Q: What does DFT (r2SCAN) give for Hf3TiC3N (#221)?
A: The density is 11.21 g/cm³, the cohesive energy is 7.72 eV/atom and the states at Fermi level is 0.18 per eV per atom.

Task: estimate the DFT-PBE result for A15 Nb3Sb.
Answer: density 8.96 g/cm³, energy above competing phases -117 meV/atom, cohesive energy 6.20 eV/atom and states at Fermi level 0.38 per eV per atom
In the lab, it shows a density of 9.126 g/cm³ (β-W).

Task: estimate the DFT (r2SCAN) result for TiTa2B6 (#191).
Answer: density 9.82 g/cm³ and states at Fermi level 0.24 per eV per atom

Q: What does r2SCAN+rVV10 give for K3SiF7 (P4/mbm)?
A: The density is 2.96 g/cm³, the energy above competing phases is 0 meV/atom and the cohesive energy is 4.63 eV/atom.